{"formula": "MgZn₃S₂Te₂", "sg": "R3m, rhombohedral", "xc": "DFT (PBEsol)", "lowest Γ-point phonon frequency excluding acoustic modes (imaginary reported as negative) [cm-1]": 26.95, "orientation-averaged phonon thermal conductivity at 300 K [W/(m K)]": 4.395, "lattice thermal conductivity κ⊥ (normal to c) at 300 K [W/(m K)]": 5.186, "average κL at 300 K (isotopically pure) [W/(m K)]": 4.515}
{"formula": "SrMgF₄", "sg": "P2₁, monoclinic", "case": "r2SCAN-optimized structure", "xc": "TASK", "theoretical min. direct gap [eV]": 10.56}
{"formula": "Tl₂SrCrCl₆", "sg": "P1̄, triclinic", "xc": "r2SCAN+U+rVV10 shifted to the HSE06 gap", "energy at which direct absorption first reaches 1 per micrometre [eV]": 4.79, "theoretical absorption onset relative to the band gap [eV]": 1.64, "energy at which direct absorption first reaches 10 per micrometre [eV]": 6.16, "α_dir(589 nm) [per μm]": 0.00, "limiting efficiency of a 0.5-micrometre-thick solar cell based on the direct absorption spectrum [%]": 0.5}
{"formula": "Dy4MgRh", "sg": "F-43m", "xc": "DFT (r2SCAN)", "absorption cross section per particle volume (C_abs/V) for a small sphere immersed in water, 400 to 700 nm [μm²/μm³]": 16, "absorption cross section per particle volume (C_abs/V) for a small sphere immersed in water, 700 to 1350 nm [μm²/μm³]": 5.8}